DFT results

| formula | space group | functional | remark | result |
|---|---|---|---|---|
| strontium mercury nitride (Sr$_{3}$HgN) | Pm$\bar{3}$m | r2SCAN meta-GGA | - | unit cell volume (5 atoms) 143.7 Å³ |
| cesium sulfide (Cs$_{2}$S$_{3}$) | Cmc2$_{1}$ | SevenNet-l3i5+D3(BJ) (machine-learned potential) | - | unit-cell volume (Z = 4) 680.2 Å³; volume per atom 34.01 Å³ |
| RuSn2 | Fm-3m | r2SCAN meta-GGA | - | volume of the conventional unit cell 254.5 Å³; number of atoms in the cell 12; volume per atom 21.21 Å³ |
| intermetallic Sr$_{2}$Ir$_{3}$Au | R$\bar{3}$m | PET-OMat-S (machine-learned potential) | - | unit-cell volume (hexagonal axes, Z = 3) 360.0 Å³ |
| silver vanadium oxide (AgVO$_{3}$) | R$\bar{3}$ | r2SCAN+U | - | unit cell volume (hexagonal axes, 30 atoms) 356.4 Å³ |
| PdFe15 | Pm-3m | r2SCAN meta-GGA | - | unit cell volume 192.3 Å³; number of formula units Z 1; volume per atom 12.02 Å³ |
| intermetallic Pd$_{2}$Cd | C2/m | HSE06 hybrid DFT | - | unit-cell volume (Z = 4) 196.9 Å³; volume per atom 16.41 Å³ |
| TaMo | Cmmm | DFT-LDA | - | volume of the conventional unit cell 63.86 Å³; number of atoms in the cell 4; volume per atom 15.96 Å³ |
| intermetallic Cu$_{3}$ZnGa$_{3}$ | R3m | r2SCAN meta-GGA | - | cell volume (hexagonal axes) 295.9 Å³; number of formula units Z 3 |
| strontium europium carbide (SrEu$_{2}$C$_{18}$) | P4/mmm | PBE+U | - | volume of the unit cell 270.7 Å³; number of formula units Z 1; volume per atom 12.89 Å³ |
| Ru$_{8}$Y$_{3}$CsGe$_{4}$Si$_{2}$As$_{2}$ | P4/mmm | r2SCAN meta-GGA | - | unit cell volume 383.2 Å³; number of atoms in the cell 20 |
| Zn$_{2}$As$_{2}$O$_{7}$ | C2/m | CHGNet 0.3.0 (machine-learned potential) | - | unit-cell volume (Z = 2) 273.8 Å³ |
| AuFeC2O6 | R-3 | DFT-LDA | not the ground state | unit cell volume (hexagonal axes, 30 atoms) 303.4 Å³ |
| chalcopyrite CuGaSe2 | I-42d | DFT (PBEsol) | - | unit cell volume (Z = 4) 344.4 Å³; volume per atom 21.53 Å³ |
| intermetallic CaZr$_{2}$Mo | P4/mmm | DFT (PBEsol) | - | volume of the unit cell (4 atoms) 96.39 Å³; volume per atom 24.10 Å³ |
| intermetallic LaCe$_{5}$CoSn$_{2}$ | Amm2 | DFT (PBEsol) | - | cell volume V 454.4 Å³; number of formula units Z 2; volume per atom 25.25 Å³ |
| anti-CdCl2-type Y$_{2}$C | - | r2SCAN+D3 | - | volume of the unit cell (hexagonal axes) 205.5 Å³; number of formula units Z 3; volume per atom 22.83 Å³ |
| D019 SnTi$_{3}$ | P6$_{3}$/mmc | DFT (PBE) | - | cell volume (Z = 2) 144.2 Å³ |
| ordered Sc$_{0.6}$In$_{0.4}$N | R$\bar{3}$m | PET-OMat-S+D3(BJ) (machine-learned potential) | - | cell volume (hexagonal axes) 354.4 Å³; number of atoms in the cell 30 |
| ordered Hf$_{0.5}$Zr$_{0.5}$O$_{2}$ | Pc | MACE-MPA-0 (machine-learned potential) | - | conventional cell volume 138.5 Å³; number of atoms in the cell 12 |
| Hf5Si | R32 | HSE06 hybrid DFT | - | unit cell volume (hexagonal axes) 375.6 Å³; number of formula units Z 3 |
| La2CSe | P63/mmc | HSE12s | - | volume of the conventional unit cell (8 atoms) 199.1 Å³ |
| ruthenium cobalt nickel silicide (RuCoNiSi$_{6}$) | P3m1 | DFT (PBEsol) | - | unit cell volume 120.4 Å³; number of formula units Z 1 |
| Y2IrGa3 | P63/mmc | r2SCAN meta-GGA | - | volume of the conventional unit cell (Z = 2) 222.8 Å³ |